Task: estimate the OFR2 result for Nb1 Se6 Te2 W3 (P3m1, No. 156).
Answer: density of states within about 0.4 eV of the Fermi energy 0.268 states/eV per atom

Q: What does MVS give for L12 TiCo$_{3}$ (remark: doubtful)?
A: The density of states within about 0.4 eV of the Fermi energy is 0.865 states/eV per atom, the spin polarisation of the electronic states near the Fermi level is -92.21 % and the largest local magnetic moment (spin contribution) is 1.236 μB.

Q: What does GGA-PBEsol give for Hf1 Pt7 (Fmmm, No. 69)?
A: The density of states within about 0.4 eV of the Fermi energy is 0.836 states/eV per atom.

Q: What does r2SCAN meta-GGA give for Hf2 Si2 Ta1 W1 (Pmn2$_{1}$, No. 31) (periodic 2/2 multilayer)?
A: The density of states within about 0.4 eV of the Fermi energy is 0.239 states/eV per atom.

Task: estimate the rev-vdW-DF2 result for Au3 Bi1 In1 Sb1 (P2$_{1}$/m, No. 11).
Answer: density of states within about 0.4 eV of the Fermi energy 0.423 states/eV per atom

Q: What does DFT-LDA give for N1 Ni2 W3 (P4$_{1}$32, No. 213)?
A: The density of states within about 0.4 eV of the Fermi energy is 0.576 states/eV per atom.

Q: What does N12 give for neutral vanadium on the Pd site in Pd1 V2 (Fd-3m, No. 227) (supercell size: 24 atoms)?
A: The density of states within about 0.4 eV of the Fermi energy is 0.986 states/eV per atom.

Task: estimate the GGA-PBEsol result for Ca3 Cu2 Fe1 O6 (C2/m, No. 12).
Answer: density of states within about 0.4 eV of the Fermi energy 0.217 states/eV per atom, spin polarisation of the electronic states near the Fermi level -42.73 %, Voigt–Reuss–Hill shear modulus 64.87 GPa, E$_{VRH}$ 167.1 GPa, Γ-point frequency of the computational cell's topmost phonon branch 612.8 cm-1 and largest local magnetic moment (spin contribution) 2.520 μB

Q: What does mTASK give for Co1 Cr4 Cu1 S8 (F-43m, No. 216)?
A: The density of states within about 0.4 eV of the Fermi energy is 0.242 states/eV per atom, the spin polarisation of the electronic states near the Fermi level is 84.05 % and the largest local magnetic moment (spin contribution) is 3.382 μB.

Task: estimate the HSE06 hybrid DFT result for a Ga substitutional on Al in Al2 N1 Ti6 (P-3m1, No. 164) (site fraction 1/6) (remark: doubtful: the cells may differ in a second way, such as a distortion that only some of them made, so their differences needn't come from the stated change).
Answer: density of states within about 0.4 eV of the Fermi energy 0.584 states/eV per atom

Q: What does r2SCAN meta-GGA give for neutral Zn on the Cu site in Al1 Ba1 Cu1 Zn1 (R3m, No. 160) (supercell size: 32 atoms)?
A: The density of states within about 0.4 eV of the Fermi energy is 0.530 states/eV per atom.

Q: What does GGA-PBEsol give for an As substitutional on Ru in B2 RuAl (3.7% As doping)?
A: The density of states within about 0.4 eV of the Fermi energy is 0.706 states/eV per atom.

Task: estimate the MS1 result for Ir1 La1 O6 Sb1 (P-31c, No. 163).
Answer: density of states within about 0.4 eV of the Fermi energy 0.439 states/eV per atom, spin polarisation of the electronic states near the Fermi level -58.12 % and largest local magnetic moment (spin contribution) 0.658 μB

Q: What does SOGGA give for Ti4MoNi (P4/mmm)?
A: The density of states within about 0.4 eV of the Fermi energy is 1.343 states/eV per atom.

Q: What does GAM give for Au2 Bi3 (P6$_{3}$/mmc, No. 194)?
A: The density of states within about 0.4 eV of the Fermi energy is 0.393 states/eV per atom.

Task: estimate the r2SCAN meta-GGA result for a vanadium substitutional on Ti in C5 Mo2 Si2 Ti1 (R3m, No. 160) (site fraction 1/4).
Answer: density of states within about 0.4 eV of the Fermi energy 0.361 states/eV per atom